{"formula": "VOs", "sg": "Pm-3m", "xc": "r²SCAN", "cell volume V [Å³]": 27.05, "number of formula units Z": 1, "volume per atom [Å³]": 13.53}
{"formula": "TiAl₂Si", "sg": "No. 119", "xc": "GGA-PBEsol", "cell volume V (Z = 2) [Å³]": 116.3, "volume per atom [Å³]": 14.54}
{"formula": "NaAlSi", "sg": "No. 216", "xc": "PET-OMat-S (machine-learned potential)", "cell volume V [Å³]": 249.0, "number of formula units Z": 4}
{"formula": "Rb₂InBiI₆", "sg": "No. 146", "xc": "GGA-PBEsol", "cell volume V (hexagonal axes) [Å³]": 1396, "number of formula units Z": 3}
{"formula": "ScZrN", "sg": "No. 166", "xc": "r²SCAN", "cell volume V (hexagonal axes, 54 atoms) [Å³]": 843.5}
{"formula": "HfZr₂S₆", "sg": "No. 162", "xc": "DFT-LDA", "cell volume V (Z = 1) [Å³]": 185.3, "volume per atom [Å³]": 20.59}
{"formula": "Mg₈Pd₂Cu", "sg": "No. 12", "xc": "r²SCAN", "cell volume V (22 atoms) [Å³]": 410.3, "volume per atom [Å³]": 18.65}
{"formula": "scandium(III) oxide", "sg": "No. 167", "xc": "CHGNet 0.3.0 (machine-learned potential)", "cell volume V (hexagonal axes) [Å³]": 357.5, "number of formula units Z": 6}
{"formula": "LiAuSb", "sg": "P4222", "xc": "PET-OMAD-S (machine-learned potential)", "cell volume V (12 atoms) [Å³]": 263.3}
{"formula": "Sc₂SbO₂", "sg": "No. 139", "xc": "GGA-PBEsol", "cell volume V (10 atoms) [Å³]": 162.0}
{"formula": "PdCo₂Ni", "sg": "No. 11", "xc": "PET-OMat-S (machine-learned potential)", "cell volume V [Å³]": 96.50, "number of formula units Z": 2}
{"formula": "Ru2Nb2C3", "sg": "C2/m", "xc": "GGA-PBEsol", "cell volume V (14 atoms) [Å³]": 163.1, "volume per atom [Å³]": 11.65}
{"formula": "Cr₇IrNb₈O₃₂", "sg": "No. 2", "xc": "r2SCAN+U", "cell volume V (48 atoms) [Å³]": 514.6, "volume per atom [Å³]": 10.72}
{"formula": "La2LuAg", "sg": "I4/mmm", "xc": "MACE-MPA-0 (machine-learned potential)", "cell volume V (Z = 4) [Å³]": 483.3, "volume per atom [Å³]": 30.20}
{"formula": "InBi", "sg": "P-6m2", "xc": "AM05", "cell volume V [Å³]": 57.23, "number of atoms in the cell": 2}
{"formula": "Sc₃Sn₂Si₃", "sg": "No. 189", "xc": "GGA-PBEsol", "cell volume V (8 atoms) [Å³]": 155.8}
{"formula": "Cd₇Si", "sg": "No. 123", "xc": "MACE-MPA-0 (machine-learned potential)", "cell volume V (Z = 1) [Å³]": 175.3}
{"formula": "mercury(II) selenide", "sg": "No. 12", "xc": "optB88-vdW", "cell volume V [Å³]": 209.6, "number of atoms in the cell": 8, "volume per atom [Å³]": 26.20}
{"formula": "ScB₃As₄", "sg": "No. 115", "xc": "r²SCAN", "cell volume V [Å³]": 130.3, "number of formula units Z": 1}
{"formula": "AuGaP2Se6", "sg": "P-31c", "xc": "HSE06+D3", "cell volume V (Z = 2) [Å³]": 475.5}
{"formula": "scandium orthoaluminate perovskite", "sg": "No. 62", "xc": "HSE", "cell volume V (20 atoms) [Å³]": 185.0, "volume per atom [Å³]": 9.250}
{"formula": "MgAc₂O₄", "sg": "No. 139", "xc": "GGA-PBEsol", "cell volume V [Å³]": 201.5, "number of atoms in the cell": 14}
{"formula": "PdPt₂Zn₈", "sg": "No. 71", "xc": "r²SCAN", "cell volume V (22 atoms) [Å³]": 320.3}
{"formula": "CdCu₃O₄", "sg": "No. 156", "xc": "PW91", "remark": "doubtful", "cell volume V (Z = 1) [Å³]": 102.6}
{"formula": "ThSbTe", "sg": "No. 129", "xc": "GGA-PBE", "cell volume V (Z = 2) [Å³]": 181.0}
{"formula": "MgZnO₂", "sg": "No. 156", "xc": "PBEsol+D3(BJ)", "cell volume V [Å³]": 46.71, "number of formula units Z": 1}
{"formula": "In₄NAs₃", "sg": "No. 8", "xc": "PET-OMAD-S (machine-learned potential)", "cell volume V (16 atoms) [Å³]": 392.4}
{"formula": "Co₄NiSi₁₀", "sg": "No. 71", "xc": "MACE-MPA-0 (machine-learned potential)", "cell volume V [Å³]": 390.9, "number of formula units Z": 2}
{"formula": "Pt2B", "sg": "P21/c", "xc": "r²SCAN", "cell volume V [Å³]": 155.5, "number of formula units Z": 4}
{"formula": "CaPbTi₂O₅Se", "sg": "No. 38", "xc": "r²SCAN", "cell volume V (20 atoms) [Å³]": 310.6, "volume per atom [Å³]": 15.53}
{"formula": "Sr2VO3Cl", "sg": "P4/nmm", "xc": "r2SCAN+U+rVV10", "cell volume V [Å³]": 218.1, "number of atoms in the cell": 14, "volume per atom [Å³]": 15.58}
{"formula": "ScNaTe₂", "sg": "No. 113", "xc": "r²SCAN", "cell volume V (Z = 2) [Å³]": 232.8, "volume per atom [Å³]": 29.10}